{"compound": "Mo3V3C5", "space_group": "Cm", "system": "spin-orbit: if heavy", "method": "isotropic Eliashberg theory in r2SCAN", "isotropic Eliashberg Tc [K]": 2.3}